Simulation summary

1. Sn₃Cr₂Ge (Amm2): PBEsol (remark: doubtful: it relaxed to a cell whose proportions differ from the given one's by over 8%) cell volume V (12 atoms) 205.8 Å³
2. Mn (manganese) (I4̄3m): MEAM (force field) cell volume V 721.4 Å³, number of atoms in the cell 58
3. Ni₂CoW (I4/mmm): r2SCAN cell volume V 91.81 Å³, number of formula units Z 2, volume per atom 11.48 Å³
4. CaIBr (calcium bromide iodide) (F4̄3m): r²SCAN+rVV10 cell volume V (Z = 16) 1822 Å³